Calculated properties

Crystal & Space group & Case & Functional & Remark & Result \\
\hline
Sr$_2$Zn$_2$O$_2$SeS & P3m1, No. 156 & La$_{\mathrm{Sr}}$, site 1a: 0 0 0 & r²SCAN with HSE06 band edges & - & transition level ε(+/0) measured from the VBM 3.06 eV; donor ionization energy (+/0) 0.03 eV \\
K$_3$ErSi$_3$O$_8$(OH)$_2$ & Pnma, No. 62 & Va$_{\mathrm{K}}$, Wyckoff 8d, x = 0.14, y = 0.02, z = 0.41 & r²SCAN with HSE06 band edges & further charges may be stable; 4f levels left out & acceptor ionization energy (0/-) 1.73 eV; transition level ε(0/-) measured down from the CBM 4.81 eV \\
rock-salt BaTe & Fm-3m & K on Ba's site & DD-RSH-CAM & further charges may be stable & transition level ε(+/-) measured from the VBM 0.17 eV; transition level ε(+/-) measured down from the CBM 2.59 eV \\
AgCuHgSiSe$_4$ & I$\bar{4}$, No. 82 & P$_{\mathrm{Si}}$ & HSE & - & transition level ε(+/0) measured from the VBM 0.85 eV; donor ionization energy (+/0) 0.00 eV \\
wurtzite GaN & P63mc & Al on Ga's site next to interstitial N & r²SCAN & - & transition level ε(3+/2+) measured from the VBM -0.34 eV; transition level ε(2+/+) measured from the VBM -0.25 eV; transition level ε(+/0) measured from the VBM 1.39 eV; acceptor ionization energy (0/-) 1.87 eV \\
2H-WSe2 & P63/mmc & interstitial Al & r²SCAN+rVV10 with HSE06 band edges & further charges may be stable & transition level ε(2+/+) measured from the VBM 0.35 eV; transition level ε(2+/+) measured down from the CBM 1.15 eV; transition level ε(+/0) measured from the VBM 1.45 eV; donor ionization energy (+/0) 0.06 eV \\
zincblende gallium(III) phosphide & F$\bar{4}$3m, No. 216 & (Va$_{\mathrm{P}}$ + N$_{\mathrm{P}}$) complex & r²SCAN & N_P–v_P can rearrange into a lower defect & transition level ε(3+/+) measured from the VBM -0.09 eV; transition level ε(+/-) measured from the VBM 0.82 eV \\
Rb2CuTaSe4 & Fddd & W on Ta's site & HSE & - & transition level ε(+/0) measured from the VBM 1.48 eV; donor ionization energy (+/0) 1.43 eV; acceptor ionization energy (0/-) 2.55 eV; transition level ε(0/-) measured down from the CBM 0.35 eV \\
TlBiTe$_2$ (thallium bismuth telluride) & R$\bar{3}$m, No. 166 & Te$_{\mathrm{Tl}}$ & HSE & further charges may be stable & transition level ε(+/0) measured from the VBM 0.67 eV; donor ionization energy (+/0) 0.00 eV \\
Cu$_2$InAlTe$_4$ & I$\bar{4}$2m, No. 121 & Si$_{\mathrm{Al}}$ & HSE & - & transition level ε(+/0) measured from the VBM 1.17 eV; donor ionization energy (+/0) 0.02 eV \\
wurtzite ZnO & P63mc & Zn vacancy & r²SCAN & - & transition level ε(+/0) measured from the VBM -0.18 eV; acceptor ionization energy (0/-) 0.19 eV; transition level ε(-/2-) measured from the VBM 0.57 eV \\
Sr(OH)$_2$ (strontium hydroxide) & Pnma, No. 62 & Cl$_{\mathrm{O}}$ & DD-RSH-CAM & - & transition level ε(+/-) measured from the VBM 6.24 eV; transition level ε(+/-) measured down from the CBM 2.31 eV \\
TaI$_2$Cl$_3$ & P$\bar{1}$, No. 2 & H$_{\mathrm{i}}$ & HSE & - & transition level ε(+/0) measured from the VBM 1.68 eV; donor ionization energy (+/0) 0.77 eV; acceptor ionization energy (0/-) 2.09 eV; transition level ε(0/-) measured down from the CBM 0.35 eV \\
Sr$_3$In$_2$P$_4$ & Pnnm, No. 58 & P$_{\mathrm{i}}$ & r²SCAN+rVV10 with HSE06 band edges & - & transition level ε(+/0) measured from the VBM 0.51 eV; donor ionization energy (+/0) 0.82 eV; acceptor ionization energy (0/-) 0.97 eV; transition level ε(0/-) measured down from the CBM 0.36 eV \\
α-quartz silicon dioxide & P3$_2$21, No. 154 & (Hf$_{\mathrm{Si}}$ + C$_{\mathrm{Si}}$) complex & r²SCAN & C_Si–Hf_Si can rearrange into a lower defect & transition level ε(+/0) measured from the VBM 0.30 eV \\
CuGaTeSe & Cc & Fe on Cu's site & r²SCAN+rVV10 with HSE06 band edges & - & transition level ε(+/0) measured from the VBM 0.61 eV; donor ionization energy (+/0) 0.74 eV \\